Q: What does r²SCAN+rVV10 give for Fm-3m Al(111) on R-3m CsICl2(0001), fit 4?
A: The shortest film–substrate distance is 2.22 Å and the interface dipole is -0.720 eV.

Q: What does r²SCAN+rVV10 give for hcp Lu(10-10) deposited on rhombohedral LaAlO3(01-12)?
A: The shortest film–substrate distance is 2.02 Å.

Task: estimate the r²SCAN+rVV10 result for P21/m Ta2Se3(10-1) on P42/nmc HfO2(100).
Answer: shortest film–substrate distance 2.16 Å and interface dipole 1.73 eV

Q: What does r²SCAN+rVV10 give for TiSi2(010) [Cmcm] deposited on cubic TiCoSb(110)?
A: The shortest film–substrate distance is 2.46 Å and the interface dipole is 0.30 eV.

Q: What does r²SCAN+rVV10 give for CsCl-type NdZn(100) deposited on rhombohedral KBrO3(11-20)?
A: The shortest film–substrate distance is 1.93 Å and the interface dipole is -0.87 eV.

Q: What does r²SCAN+rVV10 give for I41md TaAs(001) on Pm-3m MgPd(110)?
A: The shortest film–substrate distance is 2.58 Å.

Q: What does r²SCAN+rVV10 give for β-Mo2N(001) deposited on cubic SrTiO3(100)?
A: The shortest film–substrate distance is 2.04 Å and the interface dipole is -0.336 eV.

Q: What does r²SCAN+rVV10 give for cubic C(110) deposited on hexagonal MoTe2(0001), lattice match 2?
A: The shortest film–substrate distance is 3.45 Å.